Mn<sub>2</sub>Co<sub>3</sub>Ge in P-3m1 / DFT-r2SCAN / magnetic moment 9.02 μB per formula unit
Zn8TeSe7 in F-43m / DFT-HSE06 / total spin moment 0.00 μB/formula unit
CrIrPt<sub>2</sub> in P4/mmm / DFT-r2SCAN / magnetic moment per formula unit 2.5 μB
AlPO<sub>4</sub> in Cc / DFT-r2SCAN / magnetic moment 0.00 μB per formula unit
Ni<sub>3</sub>Pd in Fm-3m / DFT-PBE (remark: another spin order may be lower) / net magnetic moment per f.u. 2.13 μB
Cu<sub>4</sub>MnNiGe<sub>2</sub>S<sub>8</sub> in Amm2 / DFT-r2SCAN (remark: another spin order may be lower) / magnetic moment 6.26 μB per formula unit
Lu2BC2 in I4/mmm / DFT-r2SCAN / net magnetic moment 0.00 μB/formula unit
Ca<sub>2</sub>Si<sub>5</sub>N<sub>8</sub> in Cc / DFT-HSE06 / magnetic moment 0.00 μB/formula unit
Ca<sub>2</sub>Bi<sub>2</sub>TeI<sub>2</sub> in R-3m / HSE06+D3 / total spin moment 0.00 μB per formula unit
Zr<sub>2</sub>TiCu<sub>3</sub> in P4/mmm / DFT-r2SCAN (remark: another spin order may be lower) / magnetic moment 2.52 μB per formula unit
PbF4 in I41/amd / r2SCAN+rVV10 / total spin moment 0.00 μB/formula unit
Co<sub>3</sub>Au<sub>3</sub>Sn<sub>2</sub> in R3m / DFT-r2SCAN (remark: another spin order may be lower) / net moment per formula unit 4.81 μB
MnCu<sub>4</sub>ZnIn<sub>2</sub> in P4/mmm / EV93 (remark: another spin order may be lower) / magnetic moment 3.60 μB per formula unit
BaCoNi3O8 in R-3m / DFT-PBEsol / magnetic moment 0.91 μB/formula unit
Ti<sub>5</sub>VN<sub>4</sub> in Pmmm / DFT-r2SCAN / total spin moment 0.00 μB per formula unit
BiTeI in P3m1 / r2SCAN+D4 / net magnetic moment 0.00 μB/formula unit